Simulation summary

Within HSE06, InGa<sub>7</sub>As<sub>8</sub> in F-43m, cubic is found to have a unit cell volume (64 atoms) of 1512 Å³.
CaAg in Pm-3m was studied in HSE06, where its unit cell volume equals 52.76 Å³ and its number of atoms in the cell equals 2.
TiSnPt<sub>2</sub>S<sub>8</sub> in P2/m, monoclinic was studied in rVV10, where its unit cell volume (12 atoms) equals 244.4 Å³.
Within LDA, ReMoO<sub>6</sub> in P42<sub>1</sub>2, tetragonal is found to have a unit cell volume of 207.4 Å³ and a number of formula units Z of 2.
MgInSc<sub>2</sub>Ni in Cmcm, orthorhombic was studied in HSE12s, where its unit cell volume equals 397.6 Å³ and its number of atoms in the cell equals 20.
CaCu<sub>2</sub>O<sub>4</sub> in P4/mnc, tetragonal was studied in r2SCAN, where its unit cell volume equals 175.1 Å³ and its number of atoms in the cell equals 14.
RuPt<sub>3</sub> in Pm-3m, cubic was studied in r2SCAN+rVV10, where its unit cell volume equals 58.68 Å³ and its number of formula units Z equals 1.
Ac2NSeI in C2/m was studied in PET-MAD-S 1.6 (machine-learned potential), where its unit cell volume equals 627.7 Å³ and its number of atoms in the cell equals 20.